Computed values

1. O4TiV (Pmn2_1, #31): r²SCAN+U electron effective mass along a 0.96 m_e, electron effective mass along the b axis 1.6 m_e, me*[001] 49 m_e
2. Cs2AgPuI6 (C2/m): r²SCAN+rVV10 electron effective mass along a 9.2 m_e, electron effective mass along the b axis 12 m_e
3. NaBa4CuO4(CO3)2 (I-42m): r²SCAN + spin-orbit coupling a-axis Seebeck coefficient αa (undoped, T = 900 K) -277 μV/K, undoped thermopower at 900 K with ∇T along c 1265 μV/K
4. BeHg3Te4 (P-43m, #215), valence-band holes: HSE06 + spin-orbit coupling peak thermoelectric power factor per relaxation time at 900 K for a thermopower magnitude of 100 μV/K or more 34 ×10¹⁰ W/(m K² s)
5. Au2CuSb (P4/mmm, #123): MS0 mean atomic volume 18 A^3/atom
6. ordered ZnTe0.5Se0.5 (R3m, #160): r²SCAN + spin-orbit coupling (remark: The undoped crystal's own electrons and holes change the coefficient by 10 μV/K or more up to 10¹⁸ per cm³ at 900 K, and the second set's often at heavier doping and lower temperature too. Those values hang on the gap, and on giving electrons and holes the same relaxation time. r2SCAN usually makes a gap too narrow. HSE06 gives these bands a gap of 1.26 eV) a-axis Seebeck coefficient αa (undoped, T = 600 K) -186 μV/K, a-axis Seebeck coefficient αa (undoped, T = 900 K) -150 μV/K, undoped thermopower at 600 K with ∇T along c -697 μV/K, undoped thermopower at 900 K with ∇T along c -494 μV/K
7. Mg2N4SrW (Pmn2_1, #31), electrons in the conduction band: HSE06 + spin-orbit coupling Seebeck coefficient at 600 K and a carrier concentration of 1e+18 cm⁻³ -569 μV/K, Seebeck coefficient at 600 K and a carrier concentration of 1e+19 cm⁻³ -372 μV/K, Seebeck coefficient at 600 K and a carrier concentration of 1e+20 cm⁻³ -183 μV/K, Seebeck coefficient at 600 K and a carrier concentration of 1e+21 cm⁻³ -46 μV/K
8. N3TaZn2 (Cmc2_1, #36), aluminum-on-zinc substitution (Al_{Zn}), μi fixed by the host's decomposition phases: r²SCAN with HSE06 band edges midgap formation energy 0.03 eV
9. Fe2PbSn (Imm2, #44): SevenNet-l3i5 (machine-learned potential) bulk modulus 84 GPa
10. ordered Hg0.5Cd0.5Te (R3m, #160): HSE06 + spin-orbit coupling ratio of a-axis electrical conductivity to relaxation time at 300 K without doping 0.0022 ×10¹⁸ per Ω m s, ratio of a-axis electrical conductivity to relaxation time at 600 K without doping 0.12 ×10¹⁸ per Ω m s, ratio of a-axis electrical conductivity to relaxation time at 900 K without doping 0.56 ×10¹⁸ per Ω m s, intrinsic electrical conductivity in the c direction divided by the relaxation time at 300 K 0.0018 ×10¹⁸ per Ω m s, intrinsic electrical conductivity in the c direction divided by the relaxation time at 600 K 0.10 ×10¹⁸ per Ω m s, intrinsic electrical conductivity in the c direction divided by the relaxation time at 900 K 0.46 ×10¹⁸ per Ω m s
11. CrH2LiO10P2V (P1, #1): r²SCAN+U shifted to the HSE06 gap calculated optical absorption onset relative to Eg 0.04 eV, direct absorption onset at α = 10 μm⁻¹ 3.20 eV, α at 589 nm (direct transitions only) 0.00 per μm, theoretical maximum power conversion efficiency of a 0.5 μm thick solar cell from direct absorption 9.6 %
12. Nb2RhS6 (C2/m, #12): r²SCAN+rVV10 Drude plasma energy ħΩ_p 2.38 eV, root-mean-square Fermi velocity 4.38 ×10⁵ m/s, ρ0 × λ 38.6 ×10⁻¹⁶ Ω m², minimum plasma energy ħω_p 0.38 eV, plasma frequency along the direction where it is highest 3.89 eV, resistivity scaling figure of merit ρλ for the best axis 14.7 ×10⁻¹⁶ Ω m²
13. CaMn2O4 marokite: PBEsol spin moment at the Mn site 2.96 μB; vs measured: ordered moment 3.6 μB (orthorhombic, for Mn, 4.2 K)
14. OPaRbSe2 (P2_1/m, #11): r²SCAN+rVV10 shifted to the HSE06 gap principal refractive index at 589 nm (18° from a) 2.13, principal index of refraction at λ = 589 nm with vibration direction 34° from c 2.32, index of refraction along b at a wavelength of 589 nm 2.55
15. Al3N4Y (Cm, #8), nitrogen-on-aluminum antisite (N_{Al}), site 2a: 0.75 0 0.41: r²SCAN with HSE06 band edges (remark: further charges may be stable) trap level Et − Ev (−2/−3) 2.84 eV, trap depth Ec − Et (−2/−3) 0.87 eV
16. Au2P3 (C2/m): HSE06 + spin-orbit coupling undoped Seebeck coefficient at 300 K -15 μV/K, undoped Seebeck coefficient at 600 K -16 μV/K, undoped Seebeck coefficient at 900 K -14 μV/K
17. HfO2 (Pca2_1, #29), palladium interstitial defect (Pd_{i}): r²SCAN with HSE06 band edges (remark: further charges may be stable) zero-phonon line energy E_ZPL for capture of an electron by the defect with charge +1 3.30 eV, reorganization energy for electron capture by the q = +1 defect 1.39 eV, average phonon energy ⟨ħω⟩ for electron trapping at a defect of charge +1 55 meV, classical electron capture barrier ΔEb (initial charge +1) 0.66 eV, emission peak energy for radiative electron capture in charge state +1 1.91 eV, spectral width of the emission at T = 300 K (e⁻ capture, initial q = +1) 0.73 eV
18. TmZn3 (Pnma, #62): r²SCAN elastic shear modulus 49.1 GPa, Young's modulus E 124 GPa, Poisson's ratio (μ) 0.26, mass per unit volume 8.72 g/cm³, B 86.1 GPa, universal elastic anisotropy index 0.32
19. ErRhGa (Pnma): r²SCAN mean atomic volume 18 A^3/atom
20. a-Al2O3 covered by Ti3Fe: r²SCAN (remark: a learned potential made the glass; this method failed a lab check: effective work function on HfO₂) effective workfunction Φ_eff 3.754 eV
21. CrB(010) grown on Sr3Ti2O7(001): r²SCAN+rVV10 (remark: this method failed a lab check: work of separation) work of separation (WoS) 1.08 J m-2
22. P2Rb2S7Y (C2, #5): r²SCAN+rVV10 energy separation between the two highest valence bands 0.07 eV
23. Cu3SbTe4 (I-42m), (111) surface: r²SCAN+rVV10 surface energy per unit area 0.4 J m-2
24. Zr3Co3Ga (Cmcm): PBEsol with the coupling to phonons electronic specific heat coefficient γ 17.70 mJ/(mol K²)